Computed values

PdAg3 [I4/mmm] by PET-OMat-S (machine-learned potential) → energy relative to the Pm-3m structure 2.04 meV/atom